## MgInAlS4 (space group I-4)
r2SCAN+rVV10 results
heat of formation: -1.20 eV atom⁻¹